Crystal & Symmetry & Method & Formation energy per atom [eV/atom] \\
\hline
Ga$_3$BN$_4$ & P1 & r²SCAN & -0.6 \\
LiPd$_3$Al & Cmcm & r²SCAN & -0.7 \\